Simulation summary

DFT (r2SCAN) predicts that GaAl<sub>4</sub> (I4/mmm, No. 139) has a D(E<sub>F</sub>) of 0.38 per eV per atom.
DFT (r2SCAN) gives CaAgAs (Pnma, No. 62) a root-mean-square displacement of calcium atoms along a at 298 K of 0.094 Å, a b-axis RMS displacement of Ca at 298 K of 0.097 Å, a 298 K rms displacement ⟨u_c²⟩^(1/2) of calcium atoms of 0.094 Å, a root-mean-square displacement of silver atoms along a at 298 K of 0.135 Å, a b-axis RMS displacement of Ag at 298 K of 0.118 Å and a 298 K rms displacement ⟨u_c²⟩^(1/2) of silver atoms of 0.106 Å.
r2SCAN+rVV10 predicts that P<sub>4</sub>O<sub>7</sub> (tetraphosphorus heptaoxide) (P2<sub>1</sub>/c, No. 14) has a distance to the convex hull of 120 meV/atom, a cohesive energy of the solid of 4.91 eV/atom and a D<sub>calc</sub> of 2.57 g/cm³.
hybrid DFT (HSE06) gives Zn<sub>2</sub>SnGeN<sub>4</sub> (I-4, No. 82) a calculated E<sub>g</sub>^dir of 2.03 eV, a calculated band gap with SOC of 2.03 eV and a calculated SOC-corrected minimum direct gap of 2.03 eV.
DFT (r2SCAN) gives YCoIr<sub>2</sub>Ga<sub>4</sub> (R-3m, No. 166) an atomic volume of 16 A^3/atom.
r2SCAN+rVV10 with HSE06 band edges predicts that a film of cubic LaAlO<sub>3</sub>(110) on CdZnTe<sub>2</sub>(100) [zincblende (110)] has an E<sub>v</sub>(film) - E<sub>v</sub>(substrate) of -3.00 eV and an E<sub>c</sub>(film) - E<sub>c</sub>(substrate) of 0.34 eV.
DFT (r2SCAN) gives Ti2Mn4Ga3C3 (C2/c) a main component V<sub>zz</sub> of the EFG tensor at Ti of 0.80 ×10²¹ V/m², an asymmetry parameter η of the Ti EFG tensor of 0.79, an abs(C<sub>Q</sub>) for Ti of 4.81 MHz and a frequency of the uppermost Ti NQR line of 0.961 MHz.
DFT-PBEsol predicts that Mn2CoZn (P4mm) (-0.75% biaxial strain in the (100) plane) (remark: doubtful) has a calculated electronic band gap of 0.0 eV.
hybrid DFT (HSE06) gives C<sub>7</sub>H<sub>13</sub>Cl<sub>2</sub>N<sub>3</sub>OPt (P-1, No. 2) a calculated E<sub>g</sub>^dir of 4.21 eV, a calculated band gap with SOC of 3.90 eV and a calculated SOC-corrected minimum direct gap of 4.00 eV.
hybrid DFT (HSE06) gives LaCrSbO<sub>6</sub> (Cc, No. 9) a calculated E<sub>g</sub>^dir of 2.86 eV and a calculated band gap with SOC of 2.80 eV.
r2SCAN shifted to the HSE06 gap + spin-orbit coupling gives AgInSnTe4 (I-4) a calculated optical absorption onset relative to E<sub>g</sub> of 0.12 eV, a direct absorption onset at α = 10 μm⁻¹ of 1.78 eV, a direct optical absorption coefficient α at λ = 589 nm of 27 per μm and an ideal solar cell efficiency for a 0.5 μm thick absorber with direct absorption only of 28.9 %.
hybrid DFT (HSE06) gives RbK4CuSb2 (R-3m) (remark: doubtful: the differences between the cells may be largely numerical noise or rounding) a bulk modulus K of 19 GPa.
HSE06 + spin-orbit coupling predicts that kesterite copper zinc tin sulphide has a relaxation-time-normalized electrical conductivity of the undoped crystal parallel to the a axis at 900 K of 0.0019 ×10¹⁸ per Ω m s and a ratio of c-axis electrical conductivity to relaxation time at 900 K without doping of 0.0018 ×10¹⁸ per Ω m s.
r2SCAN+rVV10 gives IrPCl2 (P3m1) a hole effective mass m<sub>h</sub>* in the (001) plane of 2.5 m0 and a hole effective mass along c of 6.4 m0.
DFT (r2SCAN) predicts that Bi2O2(SO4) (C2/c) has an ε<sub>inf</sub> of 4.84, an ionic contribution to the dielectric constant of 34.9, an optical refractive index of 2.20, a birefringence magnitude of 0.123, a reflectance in the transparent region below the gap of 0.141 and an electronic polarisability of 15.8 Å³ per formula unit.
hybrid DFT (HSE06) predicts that Al-site Ni (NiAl) in O<sub>62.5</sub>Al<sub>25</sub>Hf<sub>12.5</sub> glass (remark: this method failed its lab check; a learned potential made the glass) has a σ[ε(+1/0)] over sites, level referenced to the VBM of 0.31 eV, a σ[ε(0/-1)] over sites, level referenced to the VBM of 0.26 eV and a σ[ε(-1/-2)] over sites, level referenced to the VBM of 0.41 eV.
DFT (r2SCAN) gives Sc<sub>8</sub>C<sub>3</sub>ON<sub>3</sub> (R-3m, No. 166) a number of interstitial electrons per formula unit of 0.71.
DFT (r2SCAN) predicts that the (101) surface of Cu2MgGeSe4 (I-42m) (ending in Se over Ge and, on the other side, ending in Cu over Se) has a mean specific surface energy of 0.60 J/m^2 and a tensile surface stress averaged over both faces and all in-plane directions of 0.4 N/m.
DFT (r2SCAN) predicts that La<sub>7</sub>VO<sub>7</sub>Se<sub>5</sub> (Cmcm, No. 63) has a dE_g/dP of -9.1 meV/GPa, a calculated bandgap volume deformation potential α<sub>V</sub> of 0.69 eV, a calculated direct band gap deformation potential ∂E<sub>g</sub>,dir/∂ln V of 0.85 eV, a volume scaling exponent of the magnetic moment of 0.20 and a bulk modulus −V(∂P/∂V) of 75.8 GPa.
r2SCAN+rVV10 gives C<sub>13</sub>H<sub>9</sub>MnNO<sub>5</sub> (Imma, No. 74) a Néel temperature of 10 K, a mean-field critical temperature of 35 K, a Curie–Weiss θ of -35 K, a spin wave (SW) bandwidth W<sub>SW</sub> of 3.6 meV, a maximum spin-wave velocity of 1.9 km/s and a spin-wave velocity along the slowest direction of 0.55 km/s.
DFT (r2SCAN) gives SrMg<sub>3</sub>Si<sub>2</sub> (C2/m, No. 12) (at T = 600 K) (remark: metallic, and in good metals electrons carry most of the heat; the lattice part leaves out scattering by electrons, so may be too high) a phononic part of the thermal conductivity of 1.2 W/m-K, a lattice thermal conductivity κ<sub>pure</sub> of isotopically pure material of 1.2 W/m-K, a κ<sub>ph</sub> with boundary scattering for 100 nm grains of 1.1 W/m-K, a lattice component of thermal diffusivity of 0.69 mm²/s, a volumetric specific heat at constant volume of 1.78 MJ/(m³ K) and an anharmonic phonon linewidth as a percentage of phonon frequency (weighted by heat capacity) of 4.8.
r2SCAN+rVV10 gives Zn<sub>3</sub>TeSe<sub>2</sub>O<sub>4</sub> (P2<sub>1</sub>/c, No. 14) an atomic volume of 16 A^3/atom.
DFT (r2SCAN) gives YPd<sub>5</sub>As (P4/mmm, No. 123) a C11 of 200 GPa, a C12 of 130 GPa, a C13 of 108 GPa, a C33 of 217 GPa, a C44 of 48.9 GPa and a C66 of 61.5 GPa.
DFT (r2SCAN) gives SrTaRh<sub>2</sub> (P4/mmm, No. 123) an unscreened Drude plasma frequency ħω_p of 3.95 eV, a lowest unscreened intraband plasma energy over electric-field directions of 2.84 eV, a lowest bulk plasmon energy of 11.13 eV, a solar absorptance of an opaque sample of 46 %, a luminous transmittance T<sub>lum</sub> for a 10 nm thin film of 25 % and a width of the energy range where the principal components of Re ε differ in sign of 0.00 eV.